La-Sc-Al compound LaSc₂Al (P4/mmm, No. 123) by r2SCAN meta-GGA => energy above the convex hull 81 meV per atom, atomisation energy per atom 4.10 eV atom⁻¹, N(EF) 0.73 per eV per atom, bare Sommerfeld coefficient 6.88 mJ/(mol K²), mass density 4.26 g/cm³
Y₆WO₁₂ (yttrium tungsten oxide) (R3̄, No. 148) by first-order quasi-harmonic phonons in HSE06 (with r2SCAN's k-mesh correction) => HSE06 direction-averaged linear CTE at 300 K 8.8 ppm/K, mean linear thermal expansion coefficient from 300 to 1000 K calculated with HSE06 10.0 ppm/K, HSE06 Grüneisen parameter γ at 300 K 1.66, rate of pressure rise with temperature at constant volume (HSE06, 300 K) 4.01 MPa/K, Reuss bulk modulus BR at 300 K (HSE06) 148.6 GPa, HSE06 isobaric heat capacity at 300 K 380 J/(mol K)
Cu2FeSe4 (Imma) by r2SCAN meta-GGA => energy above the convex hull 86 meV per atom, atomisation energy per atom 3.42 eV atom⁻¹, N(EF) 0.45 per eV per atom, bare Sommerfeld coefficient 7.42 mJ/(mol K²), mass density 5.99 g/cm³
SrCa(O₂)₂ (C2, No. 5) by r2SCAN meta-GGA => vibrational entropy at 50 K 6.6 J/(mol K), vibrational entropy at 100 K 31.2 J/(mol K), vibrational entropy at 200 K 88.2 J/(mol K), vibrational entropy at 298 K 133.8 J/(mol K), vibrational entropy at 600 K 226.8 J/(mol K), vibrational entropy at 1000 K 300.0 J/(mol K)
Sr-Ga-Bi compound SrGaBi₂ (P4/mmm, No. 123) by r2SCAN+rVV10 => energy above the convex hull 125 meV per atom, atomisation energy per atom 2.95 eV atom⁻¹, N(EF) 0.34 per eV per atom, bare Sommerfeld coefficient 3.24 mJ/(mol K²), mass density 8.20 g/cm³, formation energy with SOC -0.449 eV atom⁻¹
Sr₄CaMn₂O₆S₂ (P4̄m2, No. 115) by r2SCAN meta-GGA => energy above the convex hull 93 meV per atom, atomisation energy per atom 5.15 eV atom⁻¹, N(EF) 0.12 per eV per atom, bare Sommerfeld coefficient 4.3 mJ/(mol K²), mass density 4.36 g/cm³
LaMn₆Ge₆ (lanthanum manganese germanide) (Amm2, No. 38) by r2SCAN meta-GGA => energy above the convex hull 102 meV per atom, atomisation energy per atom 3.83 eV atom⁻¹, N(EF) 0.35 per eV per atom, bare Sommerfeld coefficient 10.8 mJ/(mol K²), mass density 6.95 g/cm³
Ta-Nb-W-Co compound TaNb₂WCo₈ (P3m1, No. 156) by PBEsol+DMFT => Sommerfeld coefficient 58.44 mJ/(mol K²)
Sc-Pd-Cu-Ni compound ScPdCu₃Ni (R3m, No. 160) by PBEsol+DMFT => Sommerfeld coefficient 5.604 mJ/(mol K²)
V-Mn-Al compound V₃Mn₄Al (Pmmm, No. 47) by r2SCAN meta-GGA => atomisation energy per atom 4.10 eV atom⁻¹, N(EF) 0.35 per eV per atom, bare Sommerfeld coefficient 6.64 mJ/(mol K²), mass density 6.12 g/cm³
Ti-Zn compound TiZn₃ (P6₃/mmc, No. 194), (0001) face, 4.3 Å film by PBEsol+DMFT => Sommerfeld coefficient 5.264 mJ/(mol K²)
TaRuNiSi₃ (tantalum ruthenium nickel silicide) (R3m, No. 160) by PBEsol+DMFT => Sommerfeld coefficient 5.628 mJ/(mol K²)